PBEsol predicts that MgPb2ZnSe4 (I-4) has a unit cell volume (16 atoms) of 488.5 Å³ and a volume per atom of 30.53 Å³.

PET-OMat-S (machine-learned potential) predicts that Cd3ZnTe4 (P3m1) has a unit cell volume of 277.1 Å³ and a number of formula units Z of 1.

TM predicts that trigonal Cr1 Se2 Ti1 (P-31m) (remark: doubtful) has a unit cell volume (12 atoms) of 209.2 Å³.

LDA predicts that monoclinic Ge1 O4 Pb3 (Cm) has a unit cell volume (16 atoms) of 267.1 Å³.

r²SCAN predicts that trigonal Ag2 Ga1 In1 S4 (P-3m1) has a unit cell volume of 177.3 Å³, a number of atoms in the cell of 8 and a volume per atom of 22.16 Å³.

rigid-ion Morse (force field) gives SrZrO3 (Imma) a unit cell volume of 282.0 Å³ and a number of atoms in the cell of 20.

SevenNet-l3i5 (machine-learned potential) gives monoclinic Ba1 Nb2 O6 (C2/m) a unit cell volume of 294.2 Å³, a number of formula units Z of 2 and a volume per atom of 16.35 Å³.

LDA gives monoclinic In1 N2 Sc1 (Cm) a unit cell volume of 342.1 Å³ and a number of formula units Z of 6.

PBE predicts that rhombohedral Li2 Nb1 O6 Ta1 (R3) has a unit cell volume (hexagonal axes) of 346.3 Å³ and a number of formula units Z of 3.

PBEsol gives tetragonal Fe3 Mn1 S4 (P-42m) a unit cell volume (8 atoms) of 128.4 Å³.

PBEsol predicts that orthorhombic Nb1 O8 V3 (Cmmm) has a unit cell volume (Z = 2) of 244.4 Å³.

r²SCAN gives tetragonal Mg2 Pt9 Y1 (P4/mmm) a unit cell volume of 190.2 Å³ and a number of atoms in the cell of 12.

r2SCAN+rVV10 gives orthorhombic Br5 I7 Sr6 (Amm2) a unit cell volume of 1572 Å³ and a number of atoms in the cell of 36.

PET-OMat-S (machine-learned potential) predicts that monoclinic Ga1 In1 Se2 Te2 Zn1 (C2) has a unit cell volume of 425.2 Å³, a number of formula units Z of 2 and a volume per atom of 30.37 Å³.

r²SCAN gives YScAs (I4/mmm) a unit cell volume (12 atoms) of 268.8 Å³.

LDA predicts that cubic Cs1 H1 (Pm-3m) has a unit cell volume (2 atoms) of 47.92 Å³ and a volume per atom of 23.96 Å³.